Formula & Space group & Theory & Remark & Result \\
\hline
beryllium gallium aluminum telluride BeGaAlTe₄ & I4̄, tetragonal & r2SCAN+rVV10 & - & conventional cell volume 399.3 Å³; number of atoms in the cell 14 \\
elemental silicon & C2/m, monoclinic & PBEsol & - & volume of the conventional unit cell (16 atoms) 334.3 Å³ \\
lanthanum indium nitride La₇In₃N₂ & Cmmm, orthorhombic & r2SCAN & - & unit cell volume (24 atoms) 663.1 Å³ \\
intermetallic Ni₆InSn & P6̄m2, hexagonal & r2SCAN & - & volume of the unit cell 100.5 Å³; number of atoms in the cell 8; volume per atom 12.56 Å³ \\
cobalt platinum palladium silicide CoPtPd₂Si₄ & Pm, monoclinic & PBEsol & - & unit cell volume (8 atoms) 110.5 Å³; volume per atom 13.81 Å³ \\
calcium cobalt carbide CaCoC & P4₂/mmc, tetragonal & r2SCAN & - & unit cell volume (Z = 2) 97.80 Å³ \\
LiNbO3-type lithium metatantalate & - & PBE & - & cell volume (hexagonal axes, Z = 6) 325.3 Å³; volume per atom 10.84 Å³ \\
manganese iron gallium fluoride MnFeGa₂F₁₀ & C2/m, monoclinic & r2SCAN+rVV10 & - & unit cell volume (28 atoms) 355.6 Å³ \\
Hg₃OCl & P1̄, triclinic & r2SCAN+rVV10 & - & unit cell volume (Z = 2) 238.7 Å³; volume per atom 23.87 Å³ \\
C₅H₆N₄O & P2₁, monoclinic & rVV10 & doubtful: the cell isn't fully relaxed & conventional cell volume (Z = 4) 567.7 Å³; volume per atom 8.870 Å³ \\
intermetallic TaRu₃In₂ & P4/mmm, tetragonal & MS-B86bl & - & unit cell volume (Z = 1) 96.93 Å³ \\
CaMnF6 & C2/m & r2SCAN+U & - & volume of the unit cell 242.6 Å³; number of atoms in the cell 16 \\